Calculated properties

## In₂PS (P2/m)
DFT (r2SCAN) results
unit cell volume: 227.2 Å³
number of atoms in the cell: 8

## InGa2Al3P5N (Cm)
DFT (PBEsol) results
unit cell volume: 459.9 Å³
number of atoms in the cell: 24

## Cs₄Cu₂PdS₆ (P1̄)
r2SCANh results
unit cell volume (Z = 1): 381.2 Å³

## Pu2O2S (P-3m1)
DFT (PBEsol) results
unit cell volume (Z = 1): 82.32 Å³

## TiAl₃O₆ (R3)
MACE-MPA-0 (machine-learned potential) results
unit cell volume (hexagonal axes, 30 atoms): 275.1 Å³

## CoNiSi2 (Pmc21)
DFT (r2SCAN) results
unit cell volume (8 atoms): 93.28 Å³
volume per atom: 11.66 Å³

## manganese gallium nitride (Mn₃GaN) (Pm3̄m)
DFT (PBEsol) results
remark: doubtful: the cells may be in different spin or electronic states, so their differences needn't come from the stated change
unit cell volume: 51.58 Å³
number of atoms in the cell: 5
volume per atom: 10.32 Å³

## wurtzite zinc sulfide (P6₃mc)
DFT (PBEsol) results
unit cell volume: 76.83 Å³
number of formula units Z: 2

## Ta₄Ge (P4/nbm)
DFT (r2SCAN) results
unit cell volume: 1219 Å³
number of formula units Z: 14

## Ba₃LaNb₂O₉ (P3̄m1)
DFT (r2SCAN) results
unit cell volume: 234.0 Å³
number of atoms in the cell: 15

## Ta₄CoNi (Cmme)
DFT (PBEsol) results
unit cell volume: 363.2 Å³
number of atoms in the cell: 24
volume per atom: 15.13 Å³

## Ta2Pd3Se8 (Pbam)
r2SCAN+rVV10 results
unit cell volume (26 atoms): 582.7 Å³